Computed values

When Mn6ZnSn in Pm is calculated with PBEsol+DMFT, the largest persistent d-electron local moment in the paramagnet is 2.165 μB and the maximum equal-time d-shell moment is 2.789 μB.
When the (11-20) face of MnIr3 in P-6m2 (4.0 Å slab) is calculated with PBEsol+DMFT, the largest persistent d-electron local moment in the paramagnet is 2.431 μB and the maximum equal-time d-shell moment is 2.950 μB.
When MnTaSe3 in P21/m is calculated with PBEsol+DMFT, the largest persistent d-electron local moment in the paramagnet is 3.811 μB and the maximum equal-time d-shell moment is 3.942 μB.
We ran PBEsol+DMFT on 3R-MoSe2 and found that its largest persistent d-electron local moment in the paramagnet is 0.036 μB and its maximum equal-time d-shell moment is 1.756 μB.